Simulation summary

- tetragonal Al4SnGeTe2 (space group I-4, no. 82): MACE-MPA-0 (machine-learned potential) unit cell volume 463.1 Å³, number of atoms in the cell 16
- TaZnBi (space group I4/mmm): r²SCAN+D3(BJ)+SOC volume of the unit cell (Z = 4) 244.0 Å³
- Cm6WO12 (space group R-3): r²SCAN conventional cell volume (hexagonal axes) 844.7 Å³, number of atoms in the cell 57, volume per atom 14.82 Å³
- orthorhombic TaNbWMo (space group Cmmm, no. 65): PET-MAD-S 1.6 (machine-learned potential) volume of the unit cell 269.9 Å³, number of formula units Z 4, volume per atom 16.87 Å³